{"compound": "ZrIr2Pt", "space_group": "No. 123", "system": "neutral Pt vacancy, cell size N_atoms = 32", "method": "vdW-DF", "N(E) within ~0.4 eV of EF [states/eV per atom]": 0.645}
{"compound": "TlLaGeSe4", "space_group": "No. 61", "system": "antisite La on the Tl sublattice, growth conditions giving the lowest defect formation energy", "method": "r²SCAN+rVV10 with HSE06 band edges", "remark": "further charges may be stable", "defect formation energy at mid-gap [eV]": 1.44}
{"compound": "NiLi3", "space_group": "No. 123", "method": "DFT (PBEsol)", "formation energy per atom [eV/atom]": 0.09}
{"compound": "HfCrB2", "space_group": "Amm2", "method": "DFT (r2SCAN)", "incompressibility [GPa]": 237}
{"compound": "NaAg7Ga8O16 (100)", "space_group": "No. 1", "method": "DFT (r2SCAN)", "surface energy γ [J m-2]": 1.00}
{"compound": "TiNiB4", "space_group": "P6/mmm", "method": "DFT (r2SCAN)", "ε1 at 633 nm": 1.5, "imaginary part of the dielectric constant at a wavelength of 633 nm": 18}
{"compound": "PdGa5/AlGaAs2 (001) contact", "method": "r²SCAN with HSE06 band edges", "remark": "this method failed its lab check", "n-type Schottky barrier [eV]": 0.92, "p-type Schottky barrier [eV]": 0.82}
{"compound": "ScPd4", "space_group": "Imma", "method": "DFT (r2SCAN)", "unscreened Drude plasma energy [eV]": 4.14, "minimum principal-axis bare plasma energy ħω_p,min [eV]": 3.27, "lowest plasmon energy ħω_pl [eV]": 9.28, "−Re(ε)/Im(ε) at a wavelength of 633 nm": 0.02, "opaque-surface solar absorptance α_sol [%]": 40, "daylight transmission at 10 nm thickness [%]": 18}
{"compound": "NiTeSe", "space_group": "Pmn21", "method": "r²SCAN+D4", "incompressibility [GPa]": 68}
{"compound": "TiNi6Cd", "space_group": "No. 123", "method": "DFT (PBEsol)", "average volume per atom [Å³ per atom]": 11.8}
{"compound": "LiCa3RuO6", "space_group": "No. 167", "method": "DFT (r2SCAN)", "elastic tensor component C11 [GPa]": 200, "elastic tensor component C12 [GPa]": 88.5, "elastic tensor component C13 [GPa]": 57.2, "elastic tensor component C33 [GPa]": 218, "elastic tensor component C44 [GPa]": 63.7, "elastic tensor component C14 [GPa]": -0.1}
{"compound": "LiPbP", "space_group": "R-3m", "method": "r²SCAN+rVV10", "average volume per atom [Å³ per atom]": 22.7}
{"compound": "Sc3PtIn3Sn2", "space_group": "No. 189", "method": "DFT (r2SCAN)", "unscreened Drude plasma energy [eV]": 3.25, "minimum principal-axis bare plasma energy ħω_p,min [eV]": 2.58, "lowest plasmon energy ħω_pl [eV]": 13.33, "opaque-surface solar absorptance α_sol [%]": 48, "daylight transmission at 10 nm thickness [%]": 22, "hyperbolic bandwidth [eV]": 0.00}
{"compound": "MgIr2Zn6", "space_group": "No. 166", "method": "DFT (r2SCAN)", "Ir 5d partial density of states at the Fermi level per eV per Ir atom": 0.50, "Zn 3d partial density of states at the Fermi level per eV per Zn atom": 0.006}
{"compound": "Ti5NiRu4", "space_group": "No. 123", "method": "DFT (r2SCAN)", "calculated E_gap [eV]": 0.00}
{"compound": "ScMg2Cu3", "space_group": "P4/mmm", "method": "DFT (r2SCAN)", "calculated E_gap [eV]": 0.00}
{"compound": "C20H36N4O4P2S4", "space_group": "No. 2", "method": "hybrid DFT (HSE06)", "calculated min. direct gap [eV]": 3.58, "calculated Eg^SOC [eV]": 3.40}
{"compound": "RbAuZrS3", "space_group": "P21/m", "method": "r²SCAN+rVV10", "η of the EFG at Rb": 1, "magnitude of the Rb quadrupole coupling constant [MHz]": 14.4, "highest ν_NQR(Rb) [MHz]": 8.33, "electric field gradient (EFG) Vzz at zirconium nuclei [×10²¹ V/m²]": 4.55, "η of the EFG at Zr": 0.88}
{"compound": "BaNaAuF6", "space_group": "No. 5", "method": "SevenNet-0 (machine-learned potential)", "lowest zone-center optical phonon frequency (negative if imaginary) [cm⁻¹]": 47.47}
{"compound": "β-GeSe2", "system": "neutral Ge vacancy, Wyckoff position 4e at (0.17, 0.15, 0.28), Ge-rich limit", "method": "r²SCAN+rVV10", "variation of the total magnetic moment [μB]": 0.0}
{"compound": "TlNpS2Cl", "space_group": "No. 11", "method": "r²SCAN+rVV10", "formation energy per atom [eV/atom]": -1.54}
{"compound": "CmSiS3", "space_group": "No. 14", "method": "DFT (r2SCAN)", "conduction-band effective mass [m0]": 26.00}
{"compound": "Sr2Al2SiO7", "space_group": "No. 4", "system": "holes", "method": "HSE06+SOC", "remark": "The holes are so heavy that they may hop rather than move in bands, which the calculation assumes", "thermopower at 300 K for a doping level of 1e+18 cm⁻³ [uV/K]": 718, "thermopower at 300 K for a doping level of 1e+19 cm⁻³ [uV/K]": 520, "thermopower at 300 K for a doping level of 1e+20 cm⁻³ [uV/K]": 323, "thermopower at 300 K for a doping level of 1e+21 cm⁻³ [uV/K]": 139}
{"compound": "BaZn5 (001)", "space_group": "No. 63", "system": "terminated by a half-occupied layer of Zn, with BaZn3 beneath", "method": "DFT (r2SCAN)", "outward displacement of the outermost Zn atoms relative to the slab centre [Å]": -0.29}